| compound | space group | theory | volume [Å³ per atom] |
|---|---|---|---|
| PbHBr | P4/nmm, tetragonal | r²SCAN+rVV10 | 20.9 |
| NaCl-type tin arsenide | - | GGA-PBEsol | 23.3 |